First-principles data

At the r2SCAN meta-GGA level, LaRhZn2 in Cmcm shows an unscreened Drude ħω_p of 4.02 eV, a minimum unscreened ħω_p over polarizations of 2.88 eV, a lowest plasmon energy of 11.99 eV, a solar absorptance at zero transmittance of 42 %, a T_vis of a 10 nm film of 25 % and a width of the hyperbolic frequency range of 0.00 eV.
According to r2SCAN+rVV10, half-Heusler CaAuBi has a vibrational Helmholtz energy A_vib at 50 K of 19 meV per atom, a vibrational Helmholtz energy A_vib at 100 K of 11 meV per atom, a vibrational Helmholtz energy A_vib at 200 K of -18 meV per atom, a vibrational Helmholtz energy A_vib at 298 K of -59 meV per atom, a vibrational Helmholtz energy A_vib at 600 K of -229 meV per atom and a vibrational Helmholtz energy A_vib at 1000 K of -514 meV per atom.
According to r2SCAN meta-GGA, BaAu5Ga2 in Immm has a ΔH_f of -0.43 eV per atom.
According to PET-OMat-S (machine-learned potential), ReGe in P213 has a volume of 15.1 Å³/atom.
At the r2SCAN+rVV10 level, HfNBr in Pmmn shows a vibrational Helmholtz energy A_vib at 50 K of 51 meV per atom, a vibrational Helmholtz energy A_vib at 100 K of 47 meV per atom, a vibrational Helmholtz energy A_vib at 200 K of 30 meV per atom, a vibrational Helmholtz energy A_vib at 298 K of 4 meV per atom, a vibrational Helmholtz energy A_vib at 600 K of -113 meV per atom and a vibrational Helmholtz energy A_vib at 1000 K of -326 meV per atom.
At the r2SCAN meta-GGA level, CaLaRh4 in F-43m shows an absorption cross section per unit volume of a small sphere in water from 400 to 700 nm of 17 μm²/μm³ and an absorption cross section per unit volume of a small sphere in water from 700 to 1350 nm of 3.1 μm²/μm³.
At the r2SCAN+SOC level, electrons in CaAu2F12 in C2 (remark: The electrons are so heavy that they may hop rather than move in bands, which the calculation assumes) shows a (S²σ/τ)_max at T = 300 K of 8.6 ×10¹⁰ W/(m K² s).
At the HSE06 hybrid DFT level, Fr2NbBr5Cl in I4mm shows a calculated band-gap energy of 1.51 eV.
According to r2SCAN meta-GGA, CuMnTeS in R3m has a plasma energy of 2.78 eV, a r.m.s. Fermi speed of 3.69 ×10⁵ m/s, a product of electrical resistivity ρ and carrier mean free path λ of 25.6 ×10⁻¹⁶ Ω m², a lowest plasma frequency ω_p of 1.83 eV, an ω_p,max of 3.15 eV and a ρ_0λ along the best axis of 20.2 ×10⁻¹⁶ Ω m².
At the r2SCAN+U level, HgNi8O9 in R-3m shows a largest site-resolved magnetic moment of 1.66 μB, a J_s of 0.00 T and an energy change from FM to the most stable non-FM ordering of -93 meV per magnetic atom.
According to r2SCAN meta-GGA, CoIr2Ga3 in P4/mmm has a volume of 13.2 Å³/atom.
According to r2SCAN+rVV10, niobium oxide dichloride in C2/m has a Nb 4d electron count per atom (filled states) of 3.1, an occupied Nb 4d band center relative to the valence band maximum of -3.46 eV, an O 2p electron count per atom (filled states) of 4.8, an occupied O 2p band center relative to the valence band maximum of -3.79 eV, a Cl 3p electron count per atom (filled states) of 5.3 and an occupied Cl 3p band center relative to the valence band maximum of -3.51 eV.